DFT results

LaU₂Sb₃S₃ in No. 129 / DFT (r2SCAN) / unit-cell volume 456.3 Å³ / number of formula units Z 2
Pb₇Sn₃ in No. 12 / DFT (PBEsol) / unit cell volume 580.3 Å³ / number of atoms in the cell 20
AuGaZrO₄ in No. 13 / DFT (r2SCAN) / unit cell volume 541.8 Å³ / number of formula units Z 6
Au2PdSn in P-6m2 / MACE-MPA-0 (machine-learned potential) / volume of the unit cell (4 atoms) 87.28 Å³